First-principles data

| formula | space group | theory | bulk modulus B [GPa] | expt. |
|---|---|---|---|---|
| Ti4CrZn3Ga8 | P4/mmm | GGA-PBEsol | 123 | - |
| CuZn2GaS4 | #121 | r²SCAN | 82 | - |
| CrRu5 | Amm2 | r²SCAN | 286 | - |
| ScZrTe | #129 | r²SCAN | 90 | - |
| AgHg3Ti3NbO12 | #148 | r²SCAN | 158 | - |
| MgPd4P2 | #65 | r²SCAN | 142 | - |
| Ti4CuZn | #123 | GGA-PBEsol | 129 | - |
| Pb4P2IBr | #10 | GGA-PBEsol | 44 | - |
| Ti3IrRh2 | P4/mmm | PET-OMat-S (machine-learned potential) | 194 | - |
| In2Ga3Sb5 | #160 | PET-MAD-S 1.6 (machine-learned potential) | 44 | - |
| C16H10AgClN4O6 | #2 | r2SCAN+rVV10 | 20 | - |
| rhombohedral Sb2Te3 | - | r2SCAN+D3, Reuss's bound, as under hydrostatic pressure | 28 | bulk modulus = 44.8 GPa (single crystal) |
| CdZn4Se4S | #44 | r²SCAN | 64 | - |
| ScAl3 | #194 | r²SCAN | 89 | ScAl3 (L1_2, Pm-3m): bulk modulus = 99 GPa (298 K) |
| BaBi2F12 | #2 | r2SCAN+rVV10 | 29 | - |
| Bi7O8(SO4)3 | #1 | r²SCAN | 101 | - |
| GeO2 | #119 | r²SCAN | 28 | GeO2 (rutile, P42/mnm): bulk modulus = 258.85 GPa (293 K, adiabatic, Hill average of single-crystal constants, ultrasonic pulse) |
| Cs3Ba4(CO3)3F5 | P63mc | r²SCAN | 43 | - |
| Fe5CoSi2 | #115 | r²SCAN | 187 | - |
| CoPt12Ni3 | #123 | MACE-MPA-0 (machine-learned potential) | 243 | - |
| Bi4Ge3O12 | I-43d | r²SCAN | 57 | - |
| NaAsN2 | #122 | r2SCAN+rVV10 | 104 | - |
| BeCd2ZnSe4 | #160 | GGA-PBEsol | 58 | - |
| Cu8Ga2Al | C2/m | r²SCAN | 146 | - |
| CdHfN2 | #141 | r²SCAN | 193 | - |
| α-Sc | - | revTPSS | 57 | bulk modulus = 57 GPa (293 K, adiabatic) |
| Y2Ni2O7 | Fd-3m | r2SCAN+U | 207 | - |
| ScNiAs | #62 | r²SCAN | 138 | - |
| LiNdTi2O6 | #26 | r2SCAN+rVV10 | 151 | - |
| EuAu2Al2 | P4/nmm | r²SCAN | 89 | - |
| Ti3Ta3Mn6Ge5Si | Pm | r²SCAN | 144 | - |
| SrLa2Si6 | P6/mmm | r²SCAN | 72 | - |